Calculated properties

DFT (r2SCAN) run on Mg4Pt3Zn (I4/mmm) finished: electrons per atom (filled shells, Pt 5d) = 9.4, band centre from the Fermi level (filled shells, Pt 5d) = -3.41 eV, electrons per atom (filled shells, Zn 3d) = 10, band centre from the Fermi level (filled shells, Zn 3d) = -7.73 eV
DFT (r2SCAN) run on Sc3AlO (Pm-3m) finished: electrons per atom (filled shells, Sc 3d) = 1.9, band centre from the Fermi level (filled shells, Sc 3d) = -2.11 eV, electrons per atom (filled shells, Al 3p) = 2.7, band centre from the Fermi level (filled shells, Al 3p) = -2.29 eV, electrons per atom (filled shells, O 2p) = 4.9, band centre from the Fermi level (filled shells, O 2p) = -7.18 eV
r2SCAN+rVV10 run on TlPuS2 (R-3m) finished: electrons per atom (filled shells, Tl 6s) = 1.9, band centre from the valence band top (filled shells, Tl 6s) = -5.16 eV, electrons per atom (filled shells, Tl 6p) = 0.9, electrons per atom (filled shells, Pu 6d) = 2.0, electrons per atom (filled shells, Pu 5f) = 5.3, band centre from the valence band top (filled shells, Pu 5f) = -1.01 eV
r2SCAN+U run on monoclinic CsCoPO4 finished: electrons per atom (filled shells, O 2p) = 5.2, band centre from the valence band top (filled shells, O 2p) = -3.42 eV
r2SCAN+U run on columbite-type nickel metavanadate finished: electrons per atom (filled shells, Ni 3d) = 8.1, band centre from the valence band top (filled shells, Ni 3d) = -2.65 eV, electrons per atom (filled shells, V 3d) = 2.8, band centre from the valence band top (filled shells, V 3d) = -3.61 eV, electrons per atom (filled shells, O 2p) = 4.8, band centre from the valence band top (filled shells, O 2p) = -2.90 eV
DFT (r2SCAN) run on NaLuP2S6 (P-1) finished: electrons per atom (filled shells, Lu 5d) = 1.8, electrons per atom (filled shells, Lu 4f) = 14, band centre from the valence band top (filled shells, Lu 4f) = -4.19 eV, electrons per atom (filled shells, P 3p) = 2.9, electrons per atom (filled shells, S 3p) = 4.6, band centre from the valence band top (filled shells, S 3p) = -2.27 eV
DFT (r2SCAN) run on MgPdGa6 (C2/m) finished: electrons per atom (filled shells, Pd 4d) = 9.3, band centre from the Fermi level (filled shells, Pd 4d) = -3.87 eV, electrons per atom (filled shells, Ga 4s) = 1.2, band centre from the Fermi level (filled shells, Ga 4s) = -6.05 eV, electrons per atom (filled shells, Ga 4p) = 2.1, band centre from the Fermi level (filled shells, Ga 4p) = -3.87 eV
DFT (r2SCAN) run on Co2RuGa3 (P4/mmm) finished: electrons per atom (filled shells, Co 3d) = 8.0, band centre from the Fermi level (filled shells, Co 3d) = -1.82 eV, electrons per atom (filled shells, Ru 4d) = 7.5, band centre from the Fermi level (filled shells, Ru 4d) = -2.23 eV, electrons per atom (filled shells, Ga 4s) = 1.0, band centre from the Fermi level (filled shells, Ga 4s) = -7.70 eV
DFT (r2SCAN) run on MnPd4Ag (C2/m) finished: electrons per atom (filled shells, Mn 3d) = 5.4, band centre from the Fermi level (filled shells, Mn 3d) = -3.09 eV, electrons per atom (filled shells, Pd 4d) = 9.4, band centre from the Fermi level (filled shells, Pd 4d) = -2.41 eV, electrons per atom (filled shells, Ag 4d) = 9.8, band centre from the Fermi level (filled shells, Ag 4d) = -4.57 eV
DFT (r2SCAN) run on YPS (Pnma) finished: electrons per atom (filled shells, Y 4d) = 1.9, electrons per atom (filled shells, P 3p) = 3.5, electrons per atom (filled shells, S 3p) = 4.7, band centre from the Fermi level (filled shells, S 3p) = -3.05 eV
DFT (r2SCAN) run on TaNi2Rh (Amm2) finished: electrons per atom (filled shells, Ta 5d) = 3.9, band centre from the Fermi level (filled shells, Ta 5d) = -3.59 eV, electrons per atom (filled shells, Ni 3d) = 8.8, band centre from the Fermi level (filled shells, Ni 3d) = -2.34 eV, electrons per atom (filled shells, Rh 4d) = 8.3, band centre from the Fermi level (filled shells, Rh 4d) = -3.60 eV
DFT (r2SCAN) run on MgNbIrCu (F-43m) finished: electrons per atom (filled shells, Nb 4d) = 4.5, band centre from the Fermi level (filled shells, Nb 4d) = -2.75 eV, electrons per atom (filled shells, Ir 5d) = 8.1, band centre from the Fermi level (filled shells, Ir 5d) = -3.25 eV, electrons per atom (filled shells, Cu 3d) = 9.7, band centre from the Fermi level (filled shells, Cu 3d) = -3.23 eV
r2SCAN+U run on Cs2VOF4·H2O (C2/c) finished: electrons per atom (filled shells, Cs 5p) = 6.0, band centre from the valence band top (filled shells, Cs 5p) = -7.49 eV, electrons per atom (filled shells, V 3d) = 2.9, band centre from the valence band top (filled shells, V 3d) = -3.37 eV, electrons per atom (filled shells, O 2p) = 4.9, band centre from the valence band top (filled shells, O 2p) = -4.06 eV
r2SCAN+rVV10 run on KAg2SbSe4 (I-42m) finished: electrons per atom (filled shells, Sb 5p) = 2.6, electrons per atom (filled shells, Se 4p) = 4.7, band centre from the valence band top (filled shells, Se 4p) = -3.13 eV
DFT (r2SCAN) run on Co3Sn5Ge (C2/m) finished: electrons per atom (filled shells, Co 3d) = 8.0, band centre from the Fermi level (filled shells, Co 3d) = -2.19 eV, electrons per atom (filled shells, Sn 5s) = 1.6, band centre from the Fermi level (filled shells, Sn 5s) = -7.39 eV, electrons per atom (filled shells, Sn 5p) = 2.5, band centre from the Fermi level (filled shells, Sn 5p) = -3.35 eV
DFT (r2SCAN) run on Y2NbRh5Zn2 (P4/mbm) finished: electrons per atom (filled shells, Y 4d) = 2.1, band centre from the Fermi level (filled shells, Y 4d) = -2.65 eV, electrons per atom (filled shells, Nb 4d) = 4.0, band centre from the Fermi level (filled shells, Nb 4d) = -2.91 eV, electrons per atom (filled shells, Rh 4d) = 8.5, band centre from the Fermi level (filled shells, Rh 4d) = -2.51 eV
DFT (r2SCAN) run on CaCoSi2 (Cmcm) finished: electrons per atom (filled shells, Co 3d) = 8.1, band centre from the Fermi level (filled shells, Co 3d) = -2.05 eV, electrons per atom (filled shells, Si 3p) = 3.2, band centre from the Fermi level (filled shells, Si 3p) = -3.77 eV
r2SCAN+rVV10 run on C12H16MoO6S4 (P-1) finished: electrons per atom (filled shells, O 2p) = 4.6, band centre from the valence band top (filled shells, O 2p) = -4.50 eV, electrons per atom (filled shells, S 3p) = 2.9, band centre from the valence band top (filled shells, S 3p) = -3.51 eV
r2SCAN+rVV10 run on La5SbTe5 (C2/m) finished: electrons per atom (filled shells, La 5d) = 2.0, electrons per atom (filled shells, La 4f) = 0.2, band centre from the Fermi level (filled shells, La 4f) = -2.38 eV, electrons per atom (filled shells, Sb 5s) = 1.5, band centre from the Fermi level (filled shells, Sb 5s) = -9.34 eV, electrons per atom (filled shells, Sb 5p) = 3.7
DFT (r2SCAN) run on Y3Cu2In9 (Immm) finished: electrons per atom (filled shells, Y 4d) = 2.2, band centre from the Fermi level (filled shells, Y 4d) = -2.03 eV, electrons per atom (filled shells, Cu 3d) = 9.7, band centre from the Fermi level (filled shells, Cu 3d) = -3.30 eV, electrons per atom (filled shells, In 5s) = 1.1, band centre from the Fermi level (filled shells, In 5s) = -6.18 eV
r2SCAN+U run on Ba3AgFe2O9 (P-3m1) finished: electrons per atom (filled shells, O 2p) = 5.1, band centre from the Fermi level (filled shells, O 2p) = -2.03 eV
DFT (r2SCAN) run on NbVCrFe (F-43m) finished: electrons per atom (filled shells, Fe 3d) = 6.7, band centre from the Fermi level (filled shells, Fe 3d) = -2.64 eV
DFT (r2SCAN) run on K2HfTeO6 (Fm-3m) finished: electrons per atom (filled shells, Te 5p) = 1.2, band centre from the valence band top (filled shells, Te 5p) = -5.60 eV, electrons per atom (filled shells, O 2p) = 5.1, band centre from the valence band top (filled shells, O 2p) = -2.23 eV
DFT (r2SCAN) run on Ba2HoRuO6 (Fm-3m) finished: electrons per atom (filled shells, O 2p) = 5.0, band centre from the valence band top (filled shells, O 2p) = -2.56 eV